formula, space group, functional, remark, result
BiScO4, P-1, r2SCAN+rVV10, -, conventional cell volume 380.1 Å³; number of atoms in the cell 30
NaTl3Br4, Cmmm, DFT (r2SCAN), -, conventional cell volume (16 atoms) 556.5 Å³; volume per atom 34.78 Å³
NaCl-type tin(II) selenide, -, DFT (r2SCAN), -, conventional cell volume (8 atoms) 217.6 Å³; volume per atom 27.20 Å³
NiLiAs, F-43m, hybrid DFT (HSE06), -, conventional cell volume 165.6 Å³; number of formula units Z 4
MgCdS2, P3m1, DFT-PBEsol, -, conventional cell volume 94.65 Å³; number of formula units Z 1; volume per atom 23.66 Å³
Fe2Co4AlSi, P4/mmm, DFT-PBE, -, conventional cell volume 90.88 Å³; number of formula units Z 1
C15H9BrN2O, P-1, r2SCAN+rVV10, -, conventional cell volume (Z = 2) 605.9 Å³
strontium iron tungstate (Sr2FeWO6), Fm-3m, DFT-PBEsol, -, conventional cell volume (40 atoms) 493.4 Å³
delafossite LaCuO2, R-3m, hybrid DFT (HSE06), -, "conventional cell volume (hexagonal axes, 12 atoms) 216.8 Å³; volume per atom 18.07 Å³"
IrPb, Cmcm, SevenNet-l3i5 (machine-learned potential), -, conventional cell volume 173.7 Å³; number of formula units Z 4
Pd7In, I4/mmm, hybrid DFT (HSE06), -, conventional cell volume 247.0 Å³; number of formula units Z 2
Nb2CN, P63/mmc, DFT-PBEsol, -, conventional cell volume 87.85 Å³; number of atoms in the cell 8; volume per atom 10.98 Å³
Fe5B2, Cmmm, rVV10, -, conventional cell volume 135.7 Å³; number of formula units Z 2
Ga2B2As3Sb, P3m1, DFT-PBEsol, -, conventional cell volume (8 atoms) 151.9 Å³
TiW4, R-3m, PET-OMat-S (machine-learned potential), -, "conventional cell volume (hexagonal axes, 15 atoms) 241.1 Å³"
In5AlAs4Sb2, P3m1, optB88-vdW, -, conventional cell volume 367.1 Å³; number of atoms in the cell 12
KTiF4, Amm2, r2SCAN+U, -, conventional cell volume (12 atoms) 196.8 Å³
KAg3ZrSe2S2, Cmm2, B3LYP, doubtful: it relaxed to a cell whose proportions differ from the given one's by over 8%, conventional cell volume (Z = 2) 553.9 Å³
SnSb2Te4, I-4m2, PET-OMAD-S (machine-learned potential), -, conventional cell volume (14 atoms) 451.3 Å³
LiMn3Fe2O8, R3m, SevenNet-l3i5 (machine-learned potential), -, "conventional cell volume (hexagonal axes, Z = 3) 464.7 Å³"
CoNiV2As4, P-3m1, DFT (r2SCAN), -, conventional cell volume (8 atoms) 116.3 Å³
Cu2InBSe4, I-4, hybrid DFT (HSE06), -, conventional cell volume 332.9 Å³; number of formula units Z 2
YFeGa, P4/nmm, DFT-PBEsol, -, conventional cell volume 109.7 Å³; number of formula units Z 2
MoAg4, I4/mmm, hybrid DFT (HSE06), -, conventional cell volume 168.4 Å³; number of atoms in the cell 10; volume per atom 16.84 Å³